Computed values

r²SCAN+DMFT at 600 K with a fixed double counting run on orthorhombic Si1 V1 Y1 [#62], double counting: fixed, bands: r2scan, kelvin: 600 finished: magnetic ions' share of the states at the poorer edge of the gap by DMFT, taken as 0 if there is no gap or a wide band sets it = 0.00 %, electronic heat capacity coefficient by DMFT = 16.2 mJ/(mol K²)
DFT-r2SCAN run on Ti4In3 [P63/m] finished: energy above hull = 87 meV/atom, cohesive energy = 3.87 eV/atom, states at Fermi level = 0.45 per eV per atom, unenhanced Sommerfeld coefficient = 7.35 mJ/(mol K²), density = 6.61 g/cm³